Task: estimate the PBE result for ZnSnO3 (C2/m).
Answer: unit cell volume (Z = 4) 255.8 Å³

Q: What does MACE-MPA-0 (machine-learned potential) give for MgEu (Pm-3m)?
A: The unit cell volume (Z = 1) is 65.22 Å³ and the volume per atom is 32.61 Å³.

Task: estimate the LDA result for SnSi5 (P3m1).
Answer: unit cell volume 130.5 Å³ and number of atoms in the cell 6

Q: What does r2SCAN give for TaRuO4 (Pmmm)?
A: The unit cell volume (12 atoms) is 135.0 Å³.

Q: What does MACE-MPA-0 (machine-learned potential) give for NiAl5 (P4/mmm)?
A: The unit cell volume is 89.98 Å³, the number of atoms in the cell is 6 and the volume per atom is 15.00 Å³.

Task: estimate the PBEsol result for ordered Hf0.75Zr0.25O2 (Amm2).
Answer: unit cell volume 262.6 Å³, number of atoms in the cell 24 and volume per atom 10.94 Å³

Task: estimate the r2SCAN result for CrNi (P4/mmm).
Answer: unit cell volume 23.30 Å³ and number of formula units Z 1

Task: estimate the r2SCAN result for Gd16Si7O36(AsO4) (P1).
Answer: unit cell volume (64 atoms) 835.8 Å³